Within PBEsol, YCr2Si2 (space group I4/mmm) (-2% equibiaxial strain in (001)) is found to have a strain along the (001) plane normal of 1.334 %.